DFT results

crystal, symmetry, case, experiment, method, remark, result
Sr2ZnGe (strontium zinc germanide), P21/m, -, -, r2SCAN meta-GGA, -, calculated band-gap energy 0.05 eV
intermetallic Mg2LaNi9, R-3m, "neutral vacant Ni site (VNi) (site 1 of 3), 36-atom simulation cell, with respect to the elemental phases", -, r2SCAN meta-GGA, -, defect formation enthalpy ΔHf 1.62 eV
Cd2K2OSe2, C2/m, -, -, DFT (PBEsol), -, lowest zone-center optical phonon frequency (negative if imaginary) 62.77 1/cm
HgI2-type zinc chloride, -, electron transport, -, r2SCAN + SOC, -, maximum power factor divided by relaxation time at room temperature 2.6 ×10¹⁰ W/(m K² s); maximum power factor divided by relaxation time at 600 K 7.0 ×10¹⁰ W/(m K² s); maximum power factor divided by relaxation time at 900 K 13 ×10¹⁰ W/(m K² s)
BaCa2PSb, P4mm, T/K = 600, -, r2SCAN+rVV10, -, lattice thermal conductivity along the a axis within a single 100 nm grain 1.2 W m⁻¹ K⁻¹; κL ∥ b (within one 100 nm grain) 1.2 W m⁻¹ K⁻¹; intragranular κ_lat along the c axis (grain size 100 nm) 0.47 W m⁻¹ K⁻¹
TmAgSe2 (thulium silver selenide), P212121, "interstitial H atom (H(i)), growth conditions most conducive to defect formation", -, r2SCAN with HSE06 band edges, -, "E_f(q = +1, EF = E_VBM) 0.75 eV; E_f(q = -1, EF = E_VBM) 2.95 eV"
O12P4RbTm, P21/c, -, -, r2SCAN meta-GGA, 4f levels left out, energy above the hull (EAH) 0.0 meV atom⁻¹; crystallographic density Dx 4.02 g/cc
CePdBi, F-43m, -, -, r2SCAN+rVV10 and HSE06, -, static dielectric constant κ 19.3
CuAu-ordered copper indium sulfide, -, biaxially strained by -1% in the (001) plane, -, PET-MAD-S 1.6+D3(BJ) (machine-learned potential), -, lowest zone-center optical phonon frequency (negative if imaginary) 60.04 1/cm
LuBi3O6 (lutetium bismuth oxide), R-3, Lu interstitial (Lu(i)), -, r2SCAN with HSE06 band edges, further charges may be stable, ZPL for capture of a valence-band hole (initial charge state +1) 1.74 eV; reorganisation energy λ for hole capture by a centre of charge +1 0.72 eV; avg. phonon energy (h⁺ capture at q = +1) 39 meV; classical barrier for nonradiative hole capture in charge state +1 0.36 eV; emission maximum assuming radiative hole capture by a center of charge +1 1.01 eV; FWHM at room temperature of the luminescence from hole capture by a centre of charge +1 0.50 eV
ZnInGaTe3S, P1, -, -, r2SCAN meta-GGA, signs depend on the cell's orientation, nonlinear optical coefficient d11 4.45 pm/V; nonlinear optical coefficient d13 2.64 pm/V; nonlinear optical coefficient d31 -2.41 pm/V; nonlinear optical coefficient d33 1.88 pm/V
PbCl2-type stannous chloride, -, P21/c symmetry prior to optimization, formation enthalpy = -325.1 kJ/mol (298 K), SevenNet-l3i5 (machine-learned potential), doubtful: it includes the strain energy of another functional's geometry, E_f -1.02 eV/atom
intermetallic Ni2RhZn4, I4/mmm, -, -, r2SCAN meta-GGA, -, L* value 83; redness (a*) -1; CIELAB yellow-blue coordinate b* 13; colour coordinate C* (CIELAB) 13
IrO5P2, Cmcm, -, -, r2SCAN+rVV10, -, crystallographic density Dx 5.56 g/cc; decomposition energy ΔEd (compound minus competing phases) 424 meV atom⁻¹; cohesive energy 5.08 eV/atom
quadruple perovskite CeCu3Mn4O12, -, -, -, r2SCAN+U, -, real part ε1 of the complex permittivity for 633 nm light 5.4; absorptive part ε2 of the complex permittivity for 633 nm light 4.3
RbBa2Ni2F9, R3m, -, -, r2SCAN+U, -, "DOS effective mass md* of the conduction band 14 mₑ; electron effective density of states (Nc) at room temperature 1.3e+21 cm^-3; separation between the lowest conduction band and the next one of the same spin 0.05 eV; energy distance to the bottom of the conduction band of opposite spin 0.02 eV; m*_DOS,h 33 mₑ; 300 K effective density of valence-band states NV 4.8e+21 cm^-3"